At the r²SCAN level, BaICl (Pnma, No. 62) shows a magnetic moment of 0.00 μB/formula unit.

At the SCAN level, KFe2As2 (I4/mmm, No. 139) (remark: other calculations of this phase find no net moment) shows a magnetic moment of 2.41 μB/formula unit.

At the PBE+U level, SrFeVF7 (C2, No. 5) shows a magnetic moment of 0.00 μB/formula unit.

According to r²SCAN, AgGa2Si2As5 (C2, No. 5) has a magnetic moment of 0.00 μB/formula unit.

According to r²SCAN, Rh3In3Sn (P21/m) has a magnetic moment of 0.00 μB/formula unit.

At the r²SCAN level, Cs2MnF2Cl4 (I4/mmm) (remark: other calculations of this phase find no net moment) shows a magnetic moment of 3.00 μB/formula unit.

At the r2SCAN+rVV10 level, CsNaCl2 (Fm-3m) shows a magnetic moment of 0.00 μB/formula unit.

At the r²SCAN level, Lu2TeO6 (P212121) shows a magnetic moment of 0.00 μB/formula unit.